First-principles data

At the DFT-r2SCAN level, Ga2In2Au (space group P4/mbm) shows a states at the Fermi level per eV per atom of its element (Au 5d) of 0.069, a states at the Fermi level per eV per atom of its element (In 5s) of 0.16, a states at the Fermi level per eV per atom of its element (In 5p) of 0.27, a states at the Fermi level per eV per atom of its element (Ga 4s) of 0.086 and a states at the Fermi level per eV per atom of its element (Ga 4p) of 0.34.
At the MACE-MPA-0 (machine-learned potential) level, FeRbO6I (space group P312) (remark: without LO-TO splitting) shows a highest zone-center phonon frequency of 622 cm⁻¹.